Simulation summary

- Cs2Au2TiTe4 (space group C222, #21), at a temperature of 300 K: r2SCAN+rVV10 frequency below which phonons contribute 50% of κ_L 17 1/cm, frequency below which phonons contribute 90% of κ_L 35 1/cm
- SrPdTeO6 (space group P312), at 600 K: DFT (r2SCAN) frequency below which phonons contribute 50% of κ_L 78 1/cm, frequency below which phonons contribute 90% of κ_L 250 1/cm
- Tl2Mn2O7 (space group Fd-3m), at 300 K: r2SCAN+U frequency below which phonons contribute 50% of κ_L 55 1/cm, frequency below which phonons contribute 90% of κ_L 397 1/cm
- Sr3AsN (space group Pnma, #62), at a temperature of 300 K: r2SCAN+rVV10 frequency below which phonons contribute 50% of κ_L 50 1/cm, frequency below which phonons contribute 90% of κ_L 312 1/cm
- Cu3In2(PO4)4 (space group P2_1/c, #14), at a temperature of 600 K: DFT (r2SCAN) frequency below which phonons contribute 50% of κ_L 50 1/cm, frequency below which phonons contribute 90% of κ_L 110 1/cm
- BaLaCuS3 (space group Pnma, #62), at a temperature of 300 K: r2SCAN+rVV10 frequency below which phonons contribute 50% of κ_L 45 1/cm, frequency below which phonons contribute 90% of κ_L 108 1/cm
- barium tetragermanate-type BaSi4O9 (space group P321, #150), at a temperature of 300 K: DFT (r2SCAN) frequency below which phonons contribute 50% of κ_L 79 1/cm, frequency below which phonons contribute 90% of κ_L 419 1/cm
- Sr3InP3 (space group Pnma, #62), at a temperature of 300 K: r2SCAN+rVV10 frequency below which phonons contribute 50% of κ_L 43 1/cm, frequency below which phonons contribute 90% of κ_L 115 1/cm